r2SCAN+rVV10 gives Im-3m Cr(110) on Pm-3m RbGeI3(110) (remark: this method failed a lab check: work of separation) a work of separation per unit area of 1.57 J/m2.
r2SCAN with spin–orbit coupling gives CdZnSe2 [Cm] an intrinsic electron or hole concentration at 900 K of 8.6e+15 per cm³.
DFT-r2SCAN predicts that YSc(BO3)2 [R-3] has an rms vibrational amplitude of yttrium along a single axis at T = 0 K of 0.038 Å, an rms vibrational amplitude of scandium along a single axis at T = 0 K of 0.041 Å, an rms vibrational amplitude of boron along a single axis at T = 0 K of 0.052 Å and an rms vibrational amplitude of oxygen along a single axis at T = 0 K of 0.057 Å.
DFT-HSE06 predicts that PdGeIrO6 [P-31c] has a calculated VBM–CBM gap of 0.0 eV.
DFT-HSE06 predicts that Vac_{O} in Ba3(BO3)As [P63/mmc] (remark: further charges may be stable) has a (2+/1+) defect level above the top of the valence band of 0.28 eV, a (2+/1+) defect level below the bottom of the conduction band of 2.02 eV, a (1+/0) defect level above the top of the valence band of 0.82 eV and a donor ionization energy (1+/0) of 1.47 eV.
r2SCAN with the coupling to phonons gives Hf4N3 [I4/mmm] a r2SCAN Sommerfeld coefficient of 12.11 mJ/(mol K²).
r2SCAN+rVV10 gives AgInTiTe3 [P21/m] a normalized first moment of the occupied Ti 3d projected density of states about EF of -2.48 eV, a tellurium 5s occupation number per atom of 1.8, a normalized first moment of the occupied Te 5s projected density of states about EF of -11.71 eV, a tellurium 5p occupation number per atom of 4.4 and a normalized first moment of the occupied Te 5p projected density of states about EF of -3.21 eV.
PBE0 gives FeAlBP3O12 [P-3] (remark: the magnetic order is undecided) a largest atom-resolved magnetic moment of 4.03 μB and a μ_0M_s of 0.00 T.